Simulation summary

1. Tl3CuF6 (I4/mmm): r2SCAN+U max. atomic-sphere spin moment ms 0.74 μB
2. C4H7LiO2 (P21/c): r2SCAN+rVV10 mdh* 18 m0, effective density of states in the valence band at room temperature 2e+21 per cm³, ΔE(VB1–VB2) 0.00 eV
3. K2CuAs (Cmcm): r2SCAN+rVV10 average net Bader charge per K atom 0.74 e, average net Bader charge per Cu atom -0.16 e, average net Bader charge per As atom -1.32 e
4. V5MoMn4 (P4/mmm), (110) surface, 8.1 Å film: r2SCAN+rVV10 E_vac − EF 4.88 eV
5. PdPt6Zn2 (C2/m): r²SCAN elastic modulus c11 303 GPa, elastic modulus c12 194 GPa, elastic modulus c13 175 GPa, elastic modulus c22 292 GPa, elastic modulus c23 177 GPa, elastic modulus c33 340 GPa
6. Sc4Au2TlCd (P4/mmm), m/n superlattice, m = 1, n = 1: TM average DOS within approximately ±0.4 eV of the Fermi level 0.901 states/eV per atom
7. Cs2RbBi2 (C2/c): r2SCAN+rVV10 absolute value of eQV_zz/h at the rubidium nucleus 5.50 MHz, maximum rubidium nuclear quadrupole resonance (NQR) frequency 2.85 MHz, bismuth electric field gradient (Vzz) -72.7 ×10²¹ V/m², EFG asymmetry parameter η at the Bi site 0.78, absolute value of eQV_zz/h at the bismuth nucleus 742 MHz, maximum bismuth nuclear quadrupole resonance (NQR) frequency 117 MHz
8. KN5 (Pnma): r2SCAN shifted to the HSE06 gap zero-frequency electronic refractive index 1.58, optical dielectric constant 2.51, n at 589 nm 1.60, birefringence in the long-wavelength limit 0.178, Δn(589 nm) 0.186, Abbe coefficient 54
9. LiCoPdO4 (Imma): r2SCAN+U Pugh's ratio B/G 2.02, speed of sound (longitudinal) 6.56 km/s, transverse elastic wave velocity vt 3.58 km/s, Debye sound velocity vD 3.99 km/s, ΘD 552 K, lower limit of lattice thermal conductivity 1.6 W m-1 K-1
10. Tl3Mg2NiF9 (P-3m1): r2SCAN+U shifted to the HSE06 gap threshold energy for direct absorption of 1 per micrometer 4.96 eV, calculated absorption onset relative to the band gap 0.08 eV, threshold energy for direct absorption of 10 per micrometer 5.70 eV, α_dir(589 nm) 0.00 per μm, maximum theoretical PV efficiency for a 0.5-micrometer-thick absorber (direct absorption only) 0.0 %
11. C6H8Li2O10S2 (P-1): r2SCAN+rVV10 hull distance 125 meV atom⁻¹, E_coh 4.67 eV/atom, calculated density 1.95 g/cc
12. In2Te5(I) (Cc), XPS In 3d5/2 signal: HSE electron binding energy with the valence band edge Ev taken as zero 441.63 eV
13. Pt2CuIn (P4/mmm): r²SCAN bulk modulus B0 190 GPa
14. LiErSe2 (R-3m): r²SCAN (remark: 4f levels left out) hull distance 0.0 meV atom⁻¹, calculated density 6.09 g/cc
15. Y2AgIn2 (Cm): r²SCAN ΔHf -0.54 eV/atom
16. AlPSe4 (I222): r2SCAN+rVV10 bulk modulus B0 15 GPa
17. TiRhPtAu (I-4m2), (100) slab, thickness t = 11.9 Å: r²SCAN average DOS within approximately ±0.2 eV of the Fermi level 0.613 states/eV per atom
18. S4At2O15 (P1): r2SCAN+rVV10 hull distance 0.0 meV atom⁻¹, calculated density 4.37 g/cc, formation energy with SOC -1.112 eV/atom
19. MgZnTeS (R3m): r²SCAN electronic part of the relative permittivity at the r²SCAN level 5.56
20. cation-ordered wurtzite Zn3WN4: r²SCAN (remark: signs depend on the cell's orientation) Pockels coefficient r33 1.83 pm/V, Pockels coefficient r51 -1.64 pm/V, Pockels coefficient r13 -1.55 pm/V, Pockels coefficient r23 -1.41 pm/V, Pockels coefficient r42 -1.34 pm/V
21. monolayer TiS3 on ZrC(100): r2SCAN+rVV10 with HSE06 band edges (remark: this method failed a lab check: a barrier's change between two contacts, against spectra) barrier height ΦBn 0.146 eV, barrier height ΦBp 0.969 eV
22. Mg14CuSn (P-6m2): r²SCAN average net Bader charge per Cu atom -2.92 e, average net Bader charge per Sn atom -3.00 e
23. RaVSe3 (Cmc21): r2SCAN+SOC total spin magnetisation (μ₀M_spin) 0.09 T
24. HfZrO4 (Pc), Si–Al complex (Si_Hf–Al_Hf), ordered alloy: PBE0 binding energy Eb (Al_Hf (q = 0) + Si_Hf (q = 0) ⇌ (Al_Hf–Si_Hf) (q = 0), energy released on pairing) 0.76 eV, binding energy Eb (Al_Hf (q = -1) + Si_Hf (q = 0) ⇌ (Al_Hf–Si_Hf) (q = -1), energy released on pairing) 0.81 eV
25. Au2GeTe3 (Cmc21): r2SCAN+rVV10 calculated energy gap including spin-orbit interaction 0.00 eV
26. LaPdAuSn2 (P4/nmm), (100) slab, thickness t = 4.6 Å: HSE average DOS within approximately ±0.2 eV of the Fermi level 0.557 states/eV per atom
27. KNpCl5 (C2/c): r2SCAN+U hull distance 27 meV atom⁻¹, calculated density 3.10 g/cc
28. Cu2ScO4 (I41/a), neutral O vacancy (V_O), O-rich conditions: r²SCAN formation energy before geometry optimization 3.06 eV, Δμ_tot 0.0 μB
29. Cu2SnO2 (C2/c): GGA-PBEsol (remark: doubtful) mean high-frequency relative permittivity 11.36, lattice thermal conductivity (κxx + κyy + κzz)/3 at room temperature 2.245 W m-1 K-1, κl,avg (300 K, no isotope scattering) 2.261 W m-1 K-1, n∞ (orientational average) 3.370
30. Sc2CoAl3 (P63/mmc), (10-10) slab, thickness t = 9.1 Å: GGA-PBEsol surface energy σ 1.54 J/m2
31. Y2HfIr3 (P4/mmm), neutral Ir vacancy (V_Ir) (12-fold site), 24-site supercell: r²SCAN average outward displacement of the defect's nearest neighbors -0.001 Å, maximum displacement of a host atom from its unrelaxed position 0.045 Å
32. TaTeS (P21/m): r2SCAN+rVV10 volume-normalised absorption cross-section of a small spherical particle in water over 400–700 nm 14 μm²/μm³, volume-normalised absorption cross-section of a small spherical particle in water over 700–1350 nm 6.9 μm²/μm³